DFT results

Ag2GeS3(010) grown on zinc oxide (0001)A
functional: r²SCAN+rVV10
ideal work of separation (W_sep): 1.22 J/m²
shortest distance across the interface: 1.77 Å
interface dipole potential: 0.244 eV

WRu2Ni (P4/mmm)
functional: HSE06
volume per atom: 13 Å3/atom

ZnC6H2O4N2·2H2O (P-1), self-trapped electron
functional: r²SCAN+rVV10
polaron stabilization energy: 0.36 eV
energy level below the conduction band minimum: 1.27 eV
lattice deformation energy: 0.91 eV
hopping energy barrier E_hop: 0.14 eV

Hf2WS3Te3 (P3m1)
functional: rVV10
formation energy: -0.8 eV per atom

rhodium ditelluride contact to ML WSi2N4
functional: r²SCAN+rVV10 with HSE06 band edges
remark: this method failed a lab check: a barrier's change between two contacts, against spectra
Schottky barrier to the conduction band: 2.036 eV
Schottky barrier to the valence band: 0.658 eV

ZrPt2S6 (C2/m), sheet, 2 layers
functional: r²SCAN+D3(BJ)
energy of cleavage: 0.4 J/m²

Ba3In2Al3 (P63/mmc)
functional: r2SCAN
ratio of absorption cross-section to particle volume for a small sphere suspended in water at wavelengths of 400 to 700 nm: 15 μm²/μm³
ratio of absorption cross-section to particle volume for a small sphere suspended in water at wavelengths of 700 to 1350 nm: 5.5 μm²/μm³

In3P2As (Pmm2)
functional: HSE06
calculated minimum vertical band gap: 1.046 eV